DFT results

We ran G₀W₀@r²SCAN on LiAlO<sub>2</sub> (lithium aluminate) (P4<sub>1</sub>2<sub>1</sub>2, no. 92) and found that its calculated difference between the direct and fundamental G0W0 band gaps without excitonic effects is 0.00 eV.